PBEsol + SOC gives NiIr8 in I4/mmm a plasma energy (a) of 5.2 eV and a plasma energy (c) of 5.5 eV.
r2SCAN gives RbCmP4O12 in C2/c an electrons per atom (filled shells, Rb 4p) of 6.0, a band centre from the valence band top (filled shells, Rb 4p) of -8.80 eV, an electrons per atom (filled shells, Cm 6d) of 1.1, a band centre from the valence band top (filled shells, Cm 6d) of -4.18 eV, an electrons per atom (filled shells, Cm 5f) of 7.1 and a band centre from the valence band top (filled shells, Cm 5f) of -0.32 eV.
r2SCAN+D3(BJ) predicts that C4H5N3O2 in P1 has a hole mass (harmonic mean over directions) of 1.595 m_e.
r2SCAN+rVV10 with HSE06 band edges predicts that Br vacancy in NaLi2CuBr4 in I-42m (remark: further charges may be stable) has a zero phonon line (hole capture at charge -1) of 2.56 eV and an emission peak if radiative (hole capture at charge -1) of 1.50 eV.
r2SCAN gives Nb6Mn5Ru in Immm a permittivity at 633 nm (ε1) of 19 and a permittivity at 633 nm (ε2) of 46.
HSE06 predicts that the (011) surface of SrLaAuTe2S in Cmcm (ending in Au (out of AuTe) over Te (out of AuTe) and S, from the bulk band edges) has a surface ionization energy of 5.53 eV.
HSE06 predicts that HfVI6 in P-31m has a sizes of the largest moments within atomic spheres (V) of 2.60 μB.
LDA gives SnPt3O8 in C2/m a volume of 10.8 Å³ per atom.
r2SCAN+rVV10 predicts that SrCa2GeSe2S2 in Cm has a volume of 25.6 Å³ per atom.
r2SCAN gives La3Pd2Pt7 in R-3m a states at the Fermi level per eV per atom of its element (La 5d) of 0.57, a states at the Fermi level per eV per atom of its element (La 4f) of 0.067, a states at the Fermi level per eV per atom of its element (Pd 4d) of 0.35 and a states at the Fermi level per eV per atom of its element (Pt 5d) of 0.55.
vdW-DF-C09 gives NiPdAl in P4/mbm ((1,1) superlattice) (remark: doubtful: it includes the strain energy of another functional's geometry) an energy of formation of -0.37 eV per atom.
r2SCAN+rVV10 gives C7H4Cl4FGaO in P2_1/m a mean Bader charge (Ga) of 1.72 e, a mean Bader charge (H) of 0.12 e, a mean Bader charge (C) of 0.23 e, a mean Bader charge (O) of -1.22 e, a mean Bader charge (Cl) of -0.49 e and a mean Bader charge (F) of -0.68 e.
PBEsol gives Ti4MoCN4 in I4/mmm a density of 6.22 g/cm³, an energy above competing phases of 80 meV/atom and a states at Fermi level of 0.39 per eV per atom.
r2SCAN+U predicts that ferrous hydroxychloride (Fe2(OH)3Cl) in C2/m (remark: has imaginary modes) has a most imaginary phonon frequency of -85 cm-1, a highest phonon frequency of 3747 cm-1 and a highest longitudinal phonon frequency at gamma of 3747 cm-1.
r2SCAN + SOC gives electrons as charge carriers in In2GeTe4 in I-42m (remark: The undoped crystal's own electrons and holes change the coefficient by 10 μV/K or more up to 10¹⁹ per cm³ at 300 K, up to 10²⁰ at 600 K and up to 10²⁰ at 900 K, and the second set's often at heavier doping and lower temperature too. Those values hang on the gap, and on giving electrons and holes the same relaxation time. r2SCAN usually makes a gap too narrow. HSE06 gives these bands a gap of 0.29 eV) a highest power factor over relaxation time (300 K) of 6.1 ×10¹⁰ W/(m K² s), a highest power factor over relaxation time (600 K) of 19 ×10¹⁰ W/(m K² s) and a highest power factor over relaxation time (900 K) of 32 ×10¹⁰ W/(m K² s).
EV93 gives LiCaAs in P6_3/mmc (keeping the LiSrAs lattice) a calculated smallest direct gap of 1.374 eV.
a fit to the RPA's screening (on r2SCAN's bands) gives AgInI4 in I-4 an inverse range of the screening of 1.15 Å⁻¹.
r2SCAN+U predicts that Ba4PuNb3O12 in Im-3m has a calculated band gap with spin-orbit coupling of 0.00 eV.
r2SCAN gives lautite (CuAsS) in Pnma (calculated at 300 K) a lattice thermal conductivity of 8.5 W/(m K), an isotopically pure lattice thermal conductivity of 8.6 W/(m K), a lattice thermal conductivity in 100 nm grains of 3.9 W/(m K), a lattice thermal diffusivity of 4.3 mm²/s, an isochoric heat capacity of 1.98 MJ/(m³ K) and a heat capacity weighted anharmonic linewidth percent of frequency of 2.2.
r2SCAN gives Na3MnRh3S8 in R-3m a hole mass (in the ab plane) of 2.6 m_e and a hole mass (along c) of 1.7 m_e.
r2SCAN+rVV10 shifted to the HSE06 gap predicts that NbIrS4 in Pmn2_1 has a calculated onset above band gap of 0.07 eV, an onset of direct absorption at 10 per μm of 1.33 eV, a direct absorption at 589 nm of 6.8 per μm and an efficiency of an ideal solar cell 0.5 μm thick by direct absorption of 27.4 %.
r2SCAN+rVV10 gives the NiAl(110)–Sr-terminated SrHfO3(101) (orthorhombic perovskite type) interface a spacing of 2.40 Å.
PBEsol gives Ta7Pd6 in R-3m a density of states within about 0.4 eV of the Fermi level of 0.877 states/eV per atom.
r2SCAN+rVV10 predicts that Cs3Ru2Cl9 in P6_3/mmc has a mean Bader charge (Cs) of 0.87 e, a mean Bader charge (Ru) of 1.14 e and a mean Bader charge (Cl) of -0.54 e.
PET-MAD-S 1.6 (machine-learned potential) predicts that ordered Hf0.5Zr0.5GeO4 in I-4m2 (+0.8% isotropic strain within the (100) plane) has an energy relative to the unstrained cell of 2.279 meV/atom and a mean in-plane stress, positive in tension of 3.830 GPa.
r2SCAN+U gives Sr3CoFe2O9 in C2/m a states at the Fermi level of 0.077 per eV per atom.
PBEsol+DMFT predicts that the O_S defect in RhBiS2 in R-3m (on 1 of 14 sublattice sites) has a largest lasting moment of a d shell in the paramagnet of 0.027 μB and a largest instantaneous moment of a d shell of 1.170 μB.
r2SCAN+DMFT at 600 K with a fixed double counting predicts that Fe6CoPt2 in I4/mmm (double counting: fixed, bands: r2scan, kelvin: 600) has a magnetic ions' share of the states at the poorer edge of the gap by DMFT, taken as 0 if there is no gap or a wide band sets it of 0.00 % and a mean lasting moment of the Fe atoms by DMFT of 2.27 μB.
r2SCAN+rVV10 gives HgBiSb in P2_1/m a volume of 33.8 Å³ per atom.
r2SCAN gives In4GaN5 in Imm2 a volume of 14.7 Å³ per atom.
HSE06 predicts that Na2MgUSe4 in P2/m has a calculated band gap of 2.26 eV.
r2SCAN predicts that Sc2MgCu2Au2Al in P-4m2 has a resistivity times mean free path along worst axis of 12.1 ×10⁻¹⁶ Ω m².